ZrPTe [P4/nmm]; r2SCAN+rVV10; E_above_hull 9 meV/atom; cohesive energy 5.10 eV atom⁻¹; density of states at the Fermi energy 0.23 per eV per atom; bare Sommerfeld coefficient 1.65 mJ/(mol K²); calculated density 6.06 g/cm^3; DFT+SOC formation energy -1.084 eV atom⁻¹